{"compound": "hexagonal AuBiYb", "space_group": "P63mc, hexagonal", "method": "r2SCAN+rVV10", "shear elastic modulus [GPa]": 18.7, "Young's modulus E [GPa]": 51.0, "Poisson's ratio": 0.37, "D_calc [g/cm^3]": 12.7, "bulk modulus of elasticity [GPa]": 59.8, "AU": 2.3}
{"compound": "tetragonal Al8Si", "space_group": "I4/mmm, tetragonal", "method": "r2SCAN", "shear elastic modulus [GPa]": 37, "Young's modulus E [GPa]": 99}